DFT results

## half-Heusler BiPtGd
r2SCAN+rVV10 results
energy above the convex hull: 0.0 meV atom⁻¹
energy of cohesion: 5.43 eV/atom
DOS at EF: 0.009 per eV per atom
bare Sommerfeld coefficient: 0.06 mJ/(mol K²)
crystal density: 12.33 g/cm³
formation energy per atom including spin-orbit coupling: -1.061 eV/atom

## Ca4PuS5 (I4/mmm)
DFT-r2SCAN results
energy above the convex hull: 22 meV atom⁻¹
energy of cohesion: 5.02 eV/atom
DOS at EF: 0.17 per eV per atom
bare Sommerfeld coefficient: 3.9 mJ/(mol K²)
crystal density: 4.06 g/cm³
formation energy per atom including spin-orbit coupling: -2.361 eV/atom

## LaYAgAu (Amm2)
DFT-r2SCAN results
energy above the convex hull: 31 meV atom⁻¹
energy of cohesion: 4.17 eV/atom
DOS at EF: 0.70 per eV per atom
bare Sommerfeld coefficient: 6.60 mJ/(mol K²)
crystal density: 8.46 g/cm³
formation energy per atom including spin-orbit coupling: -0.601 eV/atom

## MoRh2Ir (Ama2)
DFT-r2SCAN results
energy above the convex hull: 0.0 meV atom⁻¹
energy of cohesion: 6.21 eV/atom
DOS at EF: 0.72 per eV per atom
bare Sommerfeld coefficient: 6.84 mJ/(mol K²)
crystal density: 14.52 g/cm³
formation energy per atom including spin-orbit coupling: -0.305 eV/atom

## ordered VSe1.5S0.5 (No. 6)
r2SCAN+rVV10 results
energy above the convex hull: 23 meV atom⁻¹
energy of cohesion: 4.41 eV/atom
DOS at EF: 0.37 per eV per atom
bare Sommerfeld coefficient: 2.64 mJ/(mol K²)
crystal density: 5.22 g/cm³

## NbAu2Zn3 (P4/mmm)
DFT-r2SCAN results
energy above the convex hull: 54 meV atom⁻¹
energy of cohesion: 3.12 eV/atom
DOS at EF: 0.42 per eV per atom
bare Sommerfeld coefficient: 5.94 mJ/(mol K²)
crystal density: 12.01 g/cm³
formation energy per atom including spin-orbit coupling: -0.180 eV/atom

## Y2NiGe (P21/m)
DFT-r2SCAN results
energy above the convex hull: 35 meV atom⁻¹
energy of cohesion: 4.92 eV/atom
DOS at EF: 0.26 per eV per atom
bare Sommerfeld coefficient: 2.44 mJ/(mol K²)
crystal density: 5.90 g/cm³

## Rh2Y2O7 (No. 227)
DFT-r2SCAN results
energy above the convex hull: 0.0 meV atom⁻¹
energy of cohesion: 5.87 eV/atom
DOS at EF: 0.26 per eV per atom
bare Sommerfeld coefficient: 6.6 mJ/(mol K²)
crystal density: 6.36 g/cm³

## HfMn2Si2 (I4/mmm)
DFT-r2SCAN results
energy above the convex hull: 18 meV atom⁻¹
energy of cohesion: 4.99 eV/atom
DOS at EF: 0.38 per eV per atom
bare Sommerfeld coefficient: 4.55 mJ/(mol K²)
crystal density: 8.06 g/cm³
formation energy per atom including spin-orbit coupling: -0.558 eV/atom

## Pd9Ti2Zr (No. 123)
DFT-r2SCAN results
energy above the convex hull: 16 meV atom⁻¹
energy of cohesion: 5.04 eV/atom
DOS at EF: 0.30 per eV per atom
bare Sommerfeld coefficient: 8.4 mJ/(mol K²)
crystal density: 10.45 g/cm³

## Cs3Cr2Cl7 (I4/mmm)
r2SCAN+U+rVV10 results
energy above the convex hull: 20 meV atom⁻¹
DOS at EF: 0.21 per eV per atom
bare Sommerfeld coefficient: 6.0 mJ/(mol K²)
crystal density: 3.68 g/cm³

## AlZn3Ca2 (No. 69)
DFT-r2SCAN results
energy above the convex hull: 42 meV atom⁻¹
energy of cohesion: 2.32 eV/atom
DOS at EF: 0.57 per eV per atom
bare Sommerfeld coefficient: 8.04 mJ/(mol K²)
crystal density: 3.86 g/cm³

## Zn8MgCa3 (No. 160)
DFT-r2SCAN results
energy above the convex hull: 40 meV atom⁻¹
energy of cohesion: 1.89 eV/atom
DOS at EF: 0.40 per eV per atom
bare Sommerfeld coefficient: 11.3 mJ/(mol K²)
crystal density: 4.93 g/cm³

## AuCu3Sr4 (No. 25)
DFT-r2SCAN results
energy above the convex hull: 33 meV atom⁻¹
energy of cohesion: 3.02 eV/atom
DOS at EF: 0.58 per eV per atom
bare Sommerfeld coefficient: 10.88 mJ/(mol K²)
crystal density: 5.37 g/cm³
formation energy per atom including spin-orbit coupling: -0.239 eV/atom

## Co2Cu4YCaSr4O14 (No. 12)
r2SCAN+U results
energy above the convex hull: 21 meV atom⁻¹
DOS at EF: 0.23 per eV per atom
bare Sommerfeld coefficient: 14.3 mJ/(mol K²)
crystal density: 5.32 g/cm³

## PuPb3Cs4Br12 (No. 12)
r2SCAN+U results
energy above the convex hull: 53 meV atom⁻¹
DOS at EF: 0.21 per eV per atom
bare Sommerfeld coefficient: 9.8 mJ/(mol K²)
crystal density: 4.75 g/cm³
Fermi-level DOS including spin-orbit effects: 0.39 per eV per atom

## PbNiY (No. 62)
DFT-r2SCAN results
energy above the convex hull: 0.0 meV atom⁻¹
energy of cohesion: 4.37 eV/atom
DOS at EF: 0.49 per eV per atom
bare Sommerfeld coefficient: 3.51 mJ/(mol K²)
crystal density: 9.31 g/cm³
formation energy per atom including spin-orbit coupling: -0.512 eV/atom

## Al2Sr3Si4 (No. 12)
DFT-r2SCAN results
energy above the convex hull: 11 meV atom⁻¹
energy of cohesion: 3.91 eV/atom
DOS at EF: 0.05 per eV per atom
bare Sommerfeld coefficient: 0.99 mJ/(mol K²)
crystal density: 3.34 g/cm³

## Rh4TiY2P3 (No. 115)
DFT-r2SCAN results
energy above the convex hull: 59 meV atom⁻¹
energy of cohesion: 5.69 eV/atom
DOS at EF: 0.51 per eV per atom
bare Sommerfeld coefficient: 12.0 mJ/(mol K²)
crystal density: 7.46 g/cm³

## Ag3Pd6Mn (No. 11)
DFT-r2SCAN results
energy above the convex hull: 46 meV atom⁻¹
energy of cohesion: 3.79 eV/atom
DOS at EF: 0.39 per eV per atom
bare Sommerfeld coefficient: 9.1 mJ/(mol K²)
crystal density: 10.81 g/cm³

## In2SrAs (No. 38)
r2SCAN+rVV10 results
energy above the convex hull: 132 meV atom⁻¹
energy of cohesion: 3.18 eV/atom
DOS at EF: 0.32 per eV per atom
bare Sommerfeld coefficient: 3.04 mJ/(mol K²)
crystal density: 5.84 g/cm³

## BiGaCrO5 (C2/c)
r2SCAN+U results
energy above the convex hull: 92 meV atom⁻¹
DOS at EF: 0.17 per eV per atom
bare Sommerfeld coefficient: 3.20 mJ/(mol K²)
crystal density: 7.07 g/cm³
formation energy per atom including spin-orbit coupling: -1.769 eV/atom

## HfMn8Al3 (P3m1)
DFT-r2SCAN results
energy above the convex hull: 121 meV atom⁻¹
energy of cohesion: 3.68 eV/atom
DOS at EF: 0.69 per eV per atom
bare Sommerfeld coefficient: 19.6 mJ/(mol K²)
crystal density: 6.74 g/cm³
formation energy per atom including spin-orbit coupling: -0.105 eV/atom

## InZnSc3 (No. 63)
DFT-r2SCAN results
energy above the convex hull: 75 meV atom⁻¹
energy of cohesion: 3.56 eV/atom
DOS at EF: 0.52 per eV per atom
bare Sommerfeld coefficient: 6.15 mJ/(mol K²)
crystal density: 4.87 g/cm³

## AlFe2CrC (No. 123)
DFT-r2SCAN results
energy above the convex hull: 124 meV atom⁻¹
energy of cohesion: 4.82 eV/atom
DOS at EF: 0.49 per eV per atom
bare Sommerfeld coefficient: 5.80 mJ/(mol K²)
crystal density: 6.01 g/cm³

## Sn3SeS2 (No. 15)
r2SCAN+rVV10 results
energy above the convex hull: 80 meV atom⁻¹
energy of cohesion: 3.64 eV/atom
DOS at EF: 0.002 per eV per atom
bare Sommerfeld coefficient: 0.030 mJ/(mol K²)
crystal density: 5.53 g/cm³
formation energy per atom including spin-orbit coupling: -0.417 eV/atom

## RhNi8Te8 (No. 225)
DFT-r2SCAN results
energy above the convex hull: 6 meV atom⁻¹
energy of cohesion: 3.80 eV/atom
DOS at EF: 0.87 per eV per atom
bare Sommerfeld coefficient: 34.7 mJ/(mol K²)
crystal density: 7.58 g/cm³
formation energy per atom including spin-orbit coupling: -0.211 eV/atom

## V6BP2 (No. 189)
DFT-r2SCAN results
energy above the convex hull: 104 meV atom⁻¹
energy of cohesion: 5.32 eV/atom
DOS at EF: 0.59 per eV per atom
bare Sommerfeld coefficient: 12.42 mJ/(mol K²)
crystal density: 5.90 g/cm³

## Ga5PdNiSr (No. 44)
DFT-r2SCAN results
energy above the convex hull: 49 meV atom⁻¹
energy of cohesion: 3.60 eV/atom
DOS at EF: 0.25 per eV per atom
bare Sommerfeld coefficient: 4.72 mJ/(mol K²)
crystal density: 6.93 g/cm³

## Pt4NiCo4 (No. 139)
DFT-r2SCAN results
energy above the convex hull: 54 meV atom⁻¹
energy of cohesion: 5.22 eV/atom
DOS at EF: 0.75 per eV per atom
bare Sommerfeld coefficient: 15.84 mJ/(mol K²)
crystal density: 15.24 g/cm³
formation energy per atom including spin-orbit coupling: -0.074 eV/atom

## AuHfN (I4/mmm)
DFT-r2SCAN results
energy above the convex hull: 56 meV atom⁻¹
energy of cohesion: 6.08 eV/atom
DOS at EF: 0.21 per eV per atom
bare Sommerfeld coefficient: 1.47 mJ/(mol K²)
crystal density: 13.33 g/cm³
formation energy per atom including spin-orbit coupling: -1.233 eV/atom

## In5CoNd (No. 123)
DFT-r2SCAN results
energy above the convex hull: 4 meV atom⁻¹
DOS at EF: 0.32 per eV per atom
bare Sommerfeld coefficient: 5.32 mJ/(mol K²)
crystal density: 8.13 g/cm³
net magnetic moment excluding 4f moments: 0.00 μB per formula unit